AgZr2Mg2 (I4/mmm) | HSE06 hybrid DFT | volume of the conventional unit cell (10 atoms): 213.5 Å³ | volume per atom: 21.35 Å³
Li3Tl2KI3Br3 (Cm) | r2SCAN meta-GGA | volume of the conventional unit cell: 756.5 Å³ | number of formula units Z: 2